DFT results

With r2SCAN, we obtain for Sn_Ta (site 1 of 2) in TiTaC (R3m) (substitution level 1/8) a density of states within about 0.4 eV of the Fermi level of 0.602 states/eV per atom.
With LDA, we obtain for Y3Ir2Pd (P4/mmm) (remark: doubtful) a density of states within about 0.2 eV of the Fermi level of 0.467 states/eV per atom.
With r2SCAN, we obtain for PdCu2Zn8 (Imm2) a width of hyperbolic range of 0.00 eV and a mean interband ε2 from 800 to 2500 nm of 42.
Calculations on Bi2SnTe4 (R-3m) with r2SCAN+rVV10 yield a mean on site force constant (Bi) of 69 N/m, a mean on site force constant (Sn) of 46 N/m and a mean on site force constant (Te) of 65 N/m.
With r2SCAN, we obtain for Li5HBr3F (Cm) a lowest optical phonon at the zone centre (negative if imaginary) of -346.9 cm⁻¹, a mean electronic relative permittivity of 2.640 and a long-wavelength refractive index (mean over directions) of 1.625.
With r2SCAN, we obtain for Fe17Ni12 (I-43m) a states at the Fermi level of 0.72 per eV per atom.
With r2SCAN+rVV10, we obtain for TlReOCl4 (C2/m) a hole density of states mass of 2.2 m_e, an effective density of valence states at 300 K of 8e+19 per cm³ and a distance to the next valence band of its spin of 0.04 eV.
With r2SCAN + spin-orbit coupling, we obtain for CaSnSeS (Pmm2) a r2SCAN gap with the coupling of 0.00 eV.
With HSE06 + spin-orbit coupling, we obtain for conduction electrons in YSi3N5 (P212121) a Seebeck coefficient at 900 K (doping 1e+18 per cm³) of -807 μV/K, a Seebeck coefficient at 900 K (doping 1e+19 per cm³) of -608 μV/K, a Seebeck coefficient at 900 K (doping 1e+20 per cm³) of -410 μV/K and a Seebeck coefficient at 900 K (doping 1e+21 per cm³) of -213 μV/K.
Calculations on YZnGa (P-6m2) with r2SCAN yield a reflectance (450 nm) of 41 %, a reflectance (550 nm) of 41 %, a reflectance (633 nm) of 53 % and a reflectance (650 nm) of 56 %.
With PBE+U, we obtain for wolframite-type iron(II) tungstate (remark: in its own antiferromagnetic order) a net moment of 0.00 μB per atom.
With r2SCAN+rVV10, we obtain for La2ZnNiS6 (P21/c) a density of 4.86 g/cm³, an energy above competing phases of 91 meV/atom and a cohesive energy of 4.87 eV/atom.